Compound, Symmetry, Functional, Result
Sr6Te3SeS2, C2/m, r2SCAN + SOC, intrinsic S(900 K) along the σ_max axis -317 μV/K; undoped Seebeck coefficient along the second-best conducting direction at 900 K -298 μV/K; undoped Seebeck coefficient along the third-best conducting direction at 900 K -797 μV/K
MnGe2Te2F2, P-4m2, r2SCAN meta-GGA, number of 3d electrons per manganese atom in filled states 5.4; mean energy of the filled manganese 3d states measured from the valence band edge -3.59 eV; number of 4s electrons per germanium atom in filled states 1.9; mean energy of the filled germanium 4s states measured from the valence band edge -7.46 eV; number of 4p electrons per germanium atom in filled states 1.3; mean energy of the filled germanium 4p states measured from the valence band edge -4.81 eV
AuBa8O2, C2/m, r2SCAN+rVV10, bandgap calculated with spin–orbit coupling (SOC) 0.00 eV
junction between InxGa1−xAs (x = 0.5625) and In0.625Al0.125Ga0.25As (substrate: In0.625Ga0.375As(001)), -, HSE06 + SOC, conduction band offset E_c(In0.625Al0.125Ga0.25As) − E_c(In0.5625Ga0.4375As) 0.081 eV; valence band offset E_v(In0.5625Ga0.4375As) − E_v(In0.625Al0.125Ga0.25As) 0.085 eV; calculated band gap E_g of In0.5625Ga0.4375As 0.549 eV; calculated band gap E_g of In0.625Al0.125Ga0.25As 0.715 eV